DFT-r2SCAN predicts that Ti5Ir3 (P63/mcm) has a ρλ figure of merit along the worst transport axis of 27.9 ×10⁻¹⁶ Ω m² and a spin polarisation of the current of 3 %.

HSE06+SOC gives electrons in the conduction band of silver tantalate (AgTaO3) (R-3c) a largest ratio of power factor to scattering time at 300 K of 30 ×10¹⁰ W/(m K² s), a largest ratio of power factor to scattering time at 600 K of 71 ×10¹⁰ W/(m K² s) and a largest ratio of power factor to scattering time at 900 K of 110 ×10¹⁰ W/(m K² s).

DFT-r2SCAN gives Zn2TeF8 (C2/m) (remark: has imaginary modes; without LO-TO splitting) a maximum zone-center phonon frequency (no LO-TO splitting) of 557 cm-1.

r2SCAN+rVV10 predicts that amorphous Si25Te40Se35 (remark: a learned potential made the glass) has a static relative permittivity of 9.02.